Calculated properties

| Crystal | Space group | System | Theory | Result |
|---|---|---|---|---|
| CuZn2SnSe4 | I-42m | - | r2SCAN+rVV10 | elastic constant (C11) 73.9 GPa; elastic constant (C12) 52.9 GPa; elastic constant (C13) 52.5 GPa; elastic constant (C33) 76.5 GPa; elastic constant (C44) 10.2 GPa; elastic constant (C66) 13.7 GPa |
| MnNi2InN | P4/mmm, No. 123 | - | DFT-r2SCAN | mean Bader charge (Mn) 0.85 e; mean Bader charge (Ni) 0.16 e; mean Bader charge (In) 0.20 e; mean Bader charge (N) -1.38 e |
| Ag4O2N2S | Pna21, No. 33 | start: r²SCAN | G0W0@r2SCAN | least direct gap by G0W0 from r2SCAN 2.20 eV; excess of the least direct gap over the band gap by G0W0 from r2SCAN 0.00 eV |
| NbNiPt6 | Fmmm, No. 69 | - | DFT-r2SCAN | mean Bader basin volume (Nb) 11.6 Å³; mean Bader basin volume (Ni) 10.8 Å³; mean Bader basin volume (Pt) 16.3 Å³ |